DFT results

crystal & symmetry & system & method & remark & result \\
\hline
magnesium hafnate (MgHfO3) & R3c & - & PBE0 & - & magnetic moment 0.00 μ_B/atom \\
Zr2Ni3Al9 & C2/c & - & r2SCAN & - & D(E_F) 0.37 per eV per atom \\
KPbIrH6 & P3m1 & - & HSE06+BSE & - & spectral position of the lowest-energy bright exciton 2.565 eV \\
NiAs-type ScTe & P63/mmc & +2% biaxial strain in the (11-20) plane, other dimensions held & OFR2 & - & DOS near E_F (about ±0.2 eV) 0.834 states/eV per atom; mean carrier speed at the Fermi energy 2.924 10⁵ m/s; elastic strain energy 9.898 meV per atom; mean in-plane stress σ_∥ (positive = tensile) 3.176 GPa \\
AgGaPoSe & I2_12_12_1 & - & r2SCAN+rVV10 & - & energy above the ground-state hull 63 meV per atom; atomisation energy per atom 3.12 eV atom⁻¹; density 6.83 g/cc; formation energy per atom including spin-orbit coupling -0.238 eV atom⁻¹ \\
TiO(SO4) & Pnma & - & r2SCAN & - & dE_g/dP 19.4 meV/GPa; calculated band gap volume deformation potential -2.03 eV; calculated volume deformation potential of the minimum direct band gap -2.03 eV; bulk modulus under hydrostatic loading 105 GPa \\
TaMoSb & P4/nmm & - & r2SCAN+rVV10 & - & worst-axis ρ_0λ 31.6 ×10⁻¹⁶ Ω m² \\
corundum-type Mg4Ta2O9 & P-3c1 & O vacancy, site 6f at 0.29 0 0.25, in the growth that favours it most & r2SCAN with HSE06 band edges & further charges may be stable & energy of formation for net charge +2 with the electron chemical potential at the VBM -5.34 eV; energy of formation for net charge +1 with the electron chemical potential at the VBM -2.04 eV; energy of formation for net charge 0 with the electron chemical potential at the VBM 1.87 eV \\